Calculated properties

HSE06 hybrid DFT predicts that Li incorporated on the Cd sublattice (Li_Cd) in As₄Cd₂GeSi (space group No. 82) (2c (0, 0.5, 0.25)) has a transition level above valence band (0/-1) of 0.02 eV and a transition level below conduction band (0/-1) of 0.99 eV.